DFT results

| crystal | symmetry | case | theory | remark | result |
|---|---|---|---|---|---|
| RbCaPS$_{4}$ | #11 | - | r2SCAN+rVV10 | - | E$_{hull}$ 0.0 meV/atom; cohesive energy of the solid 4.05 eV atom⁻¹; mass density 2.66 g/cc |
| BeAs$_{2}$ | #14 | temperature: 600 K | DFT (r2SCAN) | - | median mean free path of heat-carrying phonons 160 nm; median group speed of heat-conducting phonon modes 2.9 km s⁻¹; median relaxation time of heat-carrying phonons 50 ps |
| VHO | #216 | - | DFT (r2SCAN) | - | site-projected magnetic moment of V 1.56 Bohr magnetons |
| In3Al2As2Sb3 | R3m | -2% biaxial strain in the (0001) plane | DFT (r2SCAN) | - | strain along the (0001) plane normal 1.128 % |
| Ba$_{2}$GaAgO$_{4}$ | #123 | - | DFT (PBEsol) | doubtful | harmonic average of the effective mass of holes over crystal directions 1.288 m_e |
| Mg$_{2}$In$_{5}$Bi$_{5}$ | #12 | - | r2SCAN+rVV10 | - | D(E$_{F}$) with spin-orbit interaction 0.31 per eV per atom |
| Fe$_{6}$ZnGe | #123 | - | PBEsol+DMFT | - | calculated E$_{g}$ 0.00 eV |
| CaSnF6 | Fm-3m | - | DFT (r2SCAN) | - | wavenumber of the most intense Raman band 629 cm⁻¹; strongest Raman peak area as % of total spectral area 63; Raman scattering efficiency of the most intense mode 29 ×10⁻⁹ per cm per sr; Raman efficiency summed over all modes 45 ×10⁻⁹ per cm per sr; average electronic dielectric constant 1.84 |
| Mn$_{2}$Al$_{3}$Si$_{3}$O$_{11}$(OH)$_{3}$ | #11 | - | PBE+D3 | D3 may have made this false | c$_{33}$ 268 GPa; c$_{44}$ 59.8 GPa; c$_{66}$ 86.4 GPa |
| Mn$_{5}$Fe(010) | #65 | 10.6 Å thin film | DFT (PBEsol) | doubtful: the cells may be in different spin or electronic states, so their differences needn't come from the stated change | magnetic moment per atom 0.47 μB per atom |
| HfS$_{2}$ | #11 | - | r2SCAN + spin-orbit coupling | - | undoped electrical conductivity over relaxation time along the best-conducting direction at 900 K 0.0016 ×10¹⁸ per Ω m s; σ/τ (no doping, second principal direction, T = 900 K) 0.00078 ×10¹⁸ per Ω m s; undoped σ/τ along the least conducting axis at 900 K 0.00052 ×10¹⁸ per Ω m s |
| Fm-3m HoS(100) on Pbam Bi2Al4O9(010) | - | - | r2SCAN+rVV10 | this method failed a lab check: work of separation | ideal work of separation (W$_{sep}$) 1.14 J m-2 |
| Ba3RuFe2O9 | P-3m1 | - | DFT (PBEsol) | - | isotropic aggregate V$_{S}$ 3.556 km s⁻¹; Θ$_{D}$ (elastic) 512.0 K |
| BaAg2MgV2O8 | P-3 | - | DFT (r2SCAN) | - | modulus of rigidity (G) 36.6 GPa; modulus of elasticity 97.0 GPa; Poisson ratio (ν) 0.33; mass density 5.32 g/cc; hydrostatic bulk modulus 90.8 GPa; universal elastic anisotropy index 0.21 |
| KNaNbOF5 | P4/nmm | - | DFT (r2SCAN) | - | vib. free energy (50 K) 48 meV/atom; vib. free energy (100 K) 45 meV/atom; vib. free energy (200 K) 29 meV/atom; vib. free energy (298 K) 4 meV/atom; vib. free energy (600 K) -112 meV/atom; vib. free energy (1000 K) -323 meV/atom |
| BaCaPtGa | #38 | - | DFT (r2SCAN) | - | modulus of rigidity (G) 15.5 GPa; modulus of elasticity 39.0 GPa; Poisson ratio (ν) 0.26; mass density 6.09 g/cc; hydrostatic bulk modulus 25.8 GPa; universal elastic anisotropy index 0.59 |
| SiO$_{2}$ | #19 | +2% (010) biaxial strain | GLLB-SC | - | harmonic average of the effective mass of holes over crystal directions 2.045 m_e |
| Cs$_{2}$KCu$_{3}$P$_{2}$ | #166 | - | r2SCAN+rVV10 | - | NN Cu–P separation 2.22 angstrom; NN Cs–P separation 3.50 angstrom; NN K–Cu separation 3.79 angstrom |
| Cs$_{6}$OSe$_{2}$ | #164 | pressure: 0.5 GPa | DFT (PBEsol) | - | calculated E$_{g}$ 1.99 eV |
| TiN(001) bonded to N-terminated ε-TaN-type TaN(11$\bar{2}$1) | - | - | r2SCAN+rVV10 | - | separation work 2.13 J m-2; work of adhesion (limited to the metal's work of cohesion) 2.13 J m-2; Young's contact angle 79 deg; film–substrate separation 1.78 angstrom |
| Ag$_{2}$ZrF$_{6}$(110) | #136 | F termination above 2 F | DFT (r2SCAN) | - | outward relaxation of surface F atoms relative to the slab center 0.00 angstrom |
| InSnCu2 | P-3m1 | 4 + 4 superlattice | PET-OMAD-S (machine-learned potential) | - | volume per atom 18.2 A^3/atom |
| AuTlS$_{2}$(100) | #127 | 7.4 Å thin film | DFT (PBEsol) | - | E$_{vac}$ − E$_{CBM}$ 4.95 eV |
| 4H-SiC | #186 | complex of a silicon antisite on the carbon site and gallium replacing silicon | hybrid DFT (HSE06) | Ga_Si–Si_C can rearrange into a lower defect; shallow levels aren't counted | lowest stable charge state -1 e |